{"formula": "UMnB4", "sg": "Pbam, no. 55", "xc": "r2SCAN", "net moment [μB per atom]": 0.0}
{"formula": "FrCuAm2S4", "sg": "Cmcm, no. 63", "xc": "r²SCAN+rVV10", "net moment [μB per atom]": 1.5}
{"formula": "Mn3Pt12Cu", "sg": "P4/mmm, no. 123", "xc": "HSE06", "net moment [μB per atom]": 1.0}
{"formula": "FeBr4", "sg": "I-42m, no. 121", "xc": "rVV10", "net moment [μB per atom]": 0.8}
{"formula": "YZn5", "sg": "P6/mmm", "xc": "r2SCAN", "net moment [μB per atom]": 0.0}
{"formula": "Sc5CoGa4", "sg": "P4/mmm, no. 123", "case": "biaxially strained by -2% in the (001) plane", "xc": "PBEsol", "net moment [μB per atom]": 0.1}
{"formula": "TiIn2AlO6", "sg": "R3", "xc": "r2SCAN", "net moment [μB per atom]": 0.1}
{"formula": "BaYbCo4O7", "sg": "Cc, no. 9", "xc": "r²SCAN+U+rVV10", "net moment [μB per atom]": 0.2}
{"formula": "MnNbO3", "sg": "P-1", "xc": "r²SCAN+U", "net moment [μB per atom]": 0.0}
{"formula": "CrFe5Ni6", "sg": "C2/m, no. 12", "xc": "BEEF-vdW", "remark": "doubtful", "net moment [μB per atom]": 1.1}
{"formula": "CaFe2Si2", "sg": "I4/mmm", "case": "-1% uniaxial strain along [100]", "xc": "r2SCAN", "net moment [μB per atom]": 0.8}
{"formula": "Sc4CS3", "sg": "I4/mmm", "xc": "r2SCAN", "net moment [μB per atom]": 0.0}
{"formula": "HfMnBi", "sg": "P4/nmm, no. 129", "xc": "r2SCAN", "net moment [μB per atom]": 0.0}
{"formula": "Cs3RbIr2Cl2Br10", "sg": "Pmm2, no. 25", "xc": "BEEF-vdW", "net moment [μB per atom]": 0.1}
{"formula": "Ni2P", "sg": "P-62m", "xc": "r²SCAN+rVV10", "net moment [μB per atom]": 0.0}
{"formula": "Ni2Co3Ru5", "sg": "Amm2", "case": "Amm2 order with 60% unlike pairs", "xc": "PBEsol", "net moment [μB per atom]": 0.3}
{"formula": "Li2MnCl4", "sg": "Cmmm, no. 65", "xc": "HSE06", "net moment [μB per atom]": 0.7}
{"formula": "ZnP2", "sg": "Imm2, no. 44", "xc": "r2SCAN", "net moment [μB per atom]": 0.0}
{"formula": "CsNi2F6", "sg": "Fd-3m, no. 227", "xc": "r2SCAN", "net moment [μB per atom]": 0.3}
{"formula": "Ca4Mn4Sn3Ge", "sg": "I4mm", "case": "on the lattice of Sr4Mn4Sn3Ge", "xc": "PBEsol", "net moment [μB per atom]": 1.2}
{"formula": "HgMn2UO6", "sg": "R3", "xc": "r²SCAN+U+rVV10", "net moment [μB per atom]": 0.0}
{"formula": "FeAuGa2", "sg": "Pmma, no. 51", "xc": "PBEsol", "net moment [μB per atom]": 0.3}
{"formula": "MgNi6Ga", "sg": "P4/mmm", "xc": "r2SCAN", "net moment [μB per atom]": 0.3}
{"formula": "Ba3MgCd5As6", "sg": "I-4m2", "xc": "HSEsol", "net moment [μB per atom]": 0.0}